Calculated properties

Calculations on Mg2SnSiAs4 (I-4) with r2SCAN+rVV10 and r2SCAN yield a maximum longitudinal piezoelectric stress coefficient of 0.14 C m⁻², a highest longitudinal piezoelectric charge constant d of 1.9 pC/N, a maximum shear piezoelectric coefficient d of 3.6 pC/N, a magnitude of the hydrostatic piezoelectric strain constant of 0.0 pC/N, a max. longitudinal piezo voltage constant g of 18.1 mV m/N and a square of the maximum thickness-mode electromechanical coupling factor of 0.2 %.